Simulation summary

Y₃CuSe₆ (#11) | r2SCAN meta-GGA | volume: 23.2 Å³/atom
Cs2MnF5 (P4/mmm) | r²SCAN+DMFT at 600 K | magnetic ions' share of the states at the poorer edge of the gap by DMFT, taken as 0 if there is no gap or a wide band sets it: 81 %
Ag₂SiSe₃ (#14) | r2SCAN meta-GGA | lowest optical phonon at the zone centre (negative if imaginary): 27.29 cm⁻¹
GeSi₅ (#155) | GLLB-SC | theoretical band gap: 0.76 eV
GeOSe (#5) | r²SCAN+rVV10 | elastic constant (C44): 3.0 GPa | elastic constant (C55): 23.5 GPa | elastic constant (C66): 26.8 GPa | elastic constant (C15): -5.2 GPa | elastic constant (C25): 3.2 GPa | elastic constant (C35): -2.0 GPa
CuAgSc₂S₄ (#82), (1+1) SL | DFT (PBEsol) | energy of formation: -1.13 eV/atom
Yb₂In (#62) | r2SCAN meta-GGA | nearest neighbours (Yb–In): 3.15 Å
Li2TeCl6 (P-31m), +1.5% uniaxial strain along [1-100] | r²SCAN+D3(BJ) | volume: 22.9 Å³/atom
Nb₄AuC₂O (#187) | r2SCAN meta-GGA | states at the Fermi level: 0.38 per eV per atom
ZrZn₅ (#191) | r2SCAN meta-GGA | states at the Fermi level per eV per atom of its element (Zr 4d): 1.42 | states at the Fermi level per eV per atom of its element (Zn 3d): 0.009
InGa₄Te₇ (#31) | r²SCAN+rVV10 shifted to the HSE06 gap | refractive index at long wavelengths: 3.44 | electronic permittivity: 11.8 | refractive index at 589 nm: 3.25 | birefringence at long wavelengths: 0.072 | birefringence at 589 nm: 0.178 | onset of direct absorption at 1 per μm: 0.57 eV
Mg₂Cd₃AgCu₂ (#21) | r2SCAN meta-GGA (remark: doubtful: the cell and its end members may not have kept one structure) | energy of mixing from MgAg2Cu and MgCd2Cu in the I4/mmm structure: -13.56 meV/atom